Simulation summary

CaRhZn2 in R3m; PBEsol+DMFT; electronic specific-heat coefficient γ: 4.600 mJ/(mol K²)
Zr5Fe4Rh in P4/mmm; PBEsol+DMFT; electronic specific-heat coefficient γ: 30.88 mJ/(mol K²)
Zr2Sc2Co3Ga in P4/mmm, superlattice period 4 + 4; PBEsol+DMFT; electronic specific-heat coefficient γ: 21.888 mJ/(mol K²)
MoPt3Zn2 in P4/mmm; PBEsol+DMFT; electronic specific-heat coefficient γ: 7.182 mJ/(mol K²)